MoV4Hf (F-43m); r²SCAN; J_s: 0.053 T; spin polarization ratio at the Fermi level: -21 %
CrF3 (R-3); r2SCAN+U+rVV10; J_s: 0.71 T
Co13La6Sb (I4/mcm); r²SCAN; J_s: 0.63 T; spin polarization ratio at the Fermi level: -40 %
VLiKF6 (C2); r2SCAN+U; J_s: 0.089 T
Fe4Rh2Pd3 (P-3m1); r²SCAN; J_s: 1.52 T; spin polarization ratio at the Fermi level: -67 %
CeAg2Rb3Br9 (C2/m); r2SCAN+rVV10; J_s: 0.022 T; spin polarization ratio at the Fermi level: 28 %
Ni9VSi2 (P4/mmm); r²SCAN; J_s: 0.019 T; spin polarization ratio at the Fermi level: 31 %
Mn2Fr3O8 (R-3m); r2SCAN+U; J_s: 0.043 T; spin polarization ratio at the Fermi level: 100 %
Ba3ScZr2O9 (P-3m1); r²SCAN; J_s: 0.052 T; spin polarization ratio at the Fermi level: -91 %
CoHfAs2 (P4/nmm); r²SCAN; J_s: 0.19 T; spin polarization ratio at the Fermi level: -12 %
RbCdS2O8 (P-3); r²SCAN; J_s: 0.063 T; spin polarization ratio at the Fermi level: -100 %
U2TlLi3Se6 (C2/m); r2SCAN+rVV10; J_s: 0.15 T